We ran PET-OMat-S (machine-learned potential) on cubic HfPdAl (No. 216) and found that its unit cell volume is 238.1 Å³ and its number of formula units Z is 4.

We ran PET-MAD-S 1.6 (machine-learned potential) on monoclinic GaScAlInN₄ (No. 8) and found that its unit cell volume (16 atoms) is 165.1 Å³ and its volume per atom is 10.32 Å³.

We ran SevenNet-l3i5 (machine-learned potential) on Ba8Cu3Ag3Zn2 (P1) and found that its unit cell volume is 562.6 Å³, its number of formula units Z is 1 and its volume per atom is 35.16 Å³.

When tetragonal ZnGeN₂ (No. 122) is calculated with N12, the unit cell volume is 179.3 Å³, the number of atoms in the cell is 16 and the volume per atom is 11.20 Å³.

When trigonal Ta₂CB (No. 164) is calculated with PBEsol, the unit cell volume is 97.20 Å³ and the number of atoms in the cell is 8.

We ran r2SCAN+SOC on Cd2SnS2Te (P3m1) and found that its unit cell volume is 144.8 Å³ and its number of formula units Z is 1.

We ran PET-OMat-S (machine-learned potential) on Th2CoAu3 (P-6m2) and found that its unit cell volume is 132.9 Å³ and its number of formula units Z is 1.

We ran PBE on orthorhombic Cs₄BaEuTe₄ (No. 23) and found that its unit cell volume (Z = 2) is 1135 Å³.

We ran r2SCAN on LiSi3P3 (Pbam) and found that its unit cell volume (Z = 4) is 589.7 Å³.

We ran r2SCAN-L on tetragonal MgTa₂Ti (No. 123) and found that its unit cell volume (4 atoms) is 73.43 Å³.

When cubic Ba₃NP (No. 221) is calculated with r2SCAN, the unit cell volume (5 atoms) is 155.5 Å³ and the volume per atom is 31.09 Å³.

We ran LDA on trigonal Ca₂PbO₃ (No. 164) and found that its unit cell volume (Z = 1) is 86.07 Å³ and its volume per atom is 14.34 Å³.

We ran PBEsol on cubic SrPdF₆ (No. 225) and found that its unit cell volume is 629.1 Å³ and its number of atoms in the cell is 32.

When tetragonal SrMgFe₂ (No. 139) is calculated with r2SCAN, the unit cell volume is 178.7 Å³, the number of formula units Z is 2 and the volume per atom is 22.34 Å³.

We ran SevenNet-0 (machine-learned potential) on monoclinic YIrAgAl₅ (No. 12) and found that its unit cell volume (32 atoms) is 589.1 Å³.

When PtPdNi2Si4 (Pm) is calculated with PET-MAD-S 1.6 (machine-learned potential), the unit cell volume is 108.2 Å³ and the number of formula units Z is 1.